Ca2SnO2Se2 [C2/m] / r2SCAN (remark: elastically unstable) / C46: 12.3 GPa
monoclinic Co₂PdPt₂ [C2/m, No. 12] / r2SCAN / C11: 308 GPa / C12: 169 GPa / C13: 142 GPa / C22: 269 GPa / C23: 163 GPa / C33: 356 GPa
tetragonal TaCu₅Au₄ [P4/mmm, No. 123] / r2SCAN (remark: elastically unstable) / C11: 167 GPa / C12: 178 GPa / C13: 153 GPa / C33: 223 GPa / C44: 70.2 GPa / C66: 95.8 GPa
cubic Sc₃Cu₃Sb₄ [I4̄3d, No. 220] / r2SCAN / C11: 156 GPa / C12: 51.9 GPa / C44: 44.3 GPa
tetragonal ScZr₃Pd₄ [I4/mmm, No. 139] / r2SCAN / C11: 179 GPa / C12: 99.2 GPa / C13: 128 GPa / C33: 167 GPa / C44: 35.3 GPa / C66: 22.1 GPa
tetragonal Na₂BaSnTe₄ [I4̄2m, No. 121] / r2SCAN+rVV10 / C11: 45.2 GPa / C12: 18.2 GPa / C13: 15.3 GPa / C33: 45.5 GPa / C44: 12.0 GPa / C66: 1.4 GPa
rhombohedral Mg₄PdAg₂In [R3̄m, No. 166] / r2SCAN / C11: 126 GPa / C12: 52.4 GPa / C13: 33.2 GPa / C33: 132 GPa / C44: 26.2 GPa / C14: -20.9 GPa
orthorhombic La₂YTaO₇ [Cmcm, No. 63] / r2SCAN / C44: 97.9 GPa / C55: 80.2 GPa / C66: 62.7 GPa
rhombohedral ordered Hg₀.₂Cd₀.₈Se [R3m, No. 160] / r2SCAN+rVV10 / C11: 77.8 GPa / C12: 44.4 GPa / C13: 39.6 GPa / C33: 81.7 GPa / C44: 12.1 GPa / C14: -6.4 GPa
orthorhombic TaFeIrPt [Pmmm, No. 47] / r2SCAN / C11: 368 GPa / C12: 186 GPa / C13: 210 GPa / C22: 451 GPa / C23: 181 GPa / C33: 383 GPa
PdGe2 [Pnnm] / r2SCAN / C11: 214 GPa / C12: 104 GPa / C13: 73.8 GPa / C22: 186 GPa / C23: 74.6 GPa / C33: 138 GPa
orthorhombic Sc₃CoNi [Pmmn, No. 59] / r2SCAN / C11: 141 GPa / C12: 76.8 GPa / C13: 71.9 GPa / C22: 127 GPa / C23: 44.1 GPa / C33: 175 GPa
tetragonal Mg₄In₄Sn₅ [I4/m, No. 87] / r2SCAN (remark: elastically unstable) / C16: -3.5 GPa
orthorhombic ScIrGe [Pnma, No. 62] / r2SCAN / C44: 87.0 GPa / C55: 86.4 GPa / C66: 84.2 GPa
BaFe2(SeO3)4 [P2/c] / r2SCAN+U / C44: 25.8 GPa / C55: 17.9 GPa / C66: 24.3 GPa / C15: 4.1 GPa / C25: 0.0 GPa / C35: 3.0 GPa
monoclinic LaMnTeO₆ [C2/c, No. 15] / r2SCAN+U / C11: 228 GPa / C12: 109 GPa / C13: 91.3 GPa / C22: 257 GPa / C23: 92.5 GPa / C33: 174 GPa
monoclinic C₁₀H₁₀N₂O₄ [P2₁/c, No. 14] / r2SCAN+rVV10 / C46: -0.9 GPa
orthorhombic Ag₄Zn₂Ga [Cmmm, No. 65] / r2SCAN / C11: 114 GPa / C12: 92.0 GPa / C13: 69.1 GPa / C22: 120 GPa / C23: 79.8 GPa / C33: 115 GPa
Y2Fe5B4 [Fmmm] / r2SCAN / C11: 316 GPa / C12: 102 GPa / C13: 91.8 GPa / C22: 226 GPa / C23: 115 GPa / C33: 299 GPa
P4O6 [P21/m] / r2SCAN+rVV10 (remark: elastically unstable) / C11: 21.1 GPa / C12: 2.4 GPa / C13: 6.3 GPa / C22: 26.8 GPa / C23: 10.1 GPa / C33: 22.3 GPa
tetragonal MnPt₅As [P4/mmm, No. 123] / r2SCAN / C11: 293 GPa / C12: 185 GPa / C13: 166 GPa / C33: 275 GPa / C44: 77.2 GPa / C66: 111 GPa
triclinic V₂OF₅ [P1, No. 1] / r2SCAN+U / C11: 119 GPa / C12: -3.1 GPa / C13: 35.6 GPa / C22: 146 GPa / C23: -38.4 GPa / C33: 76.8 GPa
orthorhombic Ca₃Ni [Pnma, No. 62] / r2SCAN / C44: 12.7 GPa / C55: 13.8 GPa / C66: 9.7 GPa
C5H5ClCuN2O3 [C2/c] / r2SCAN+rVV10 / C44: 9.5 GPa / C55: 13.3 GPa / C66: 4.2 GPa / C15: 0.6 GPa / C25: 2.7 GPa / C35: -29.8 GPa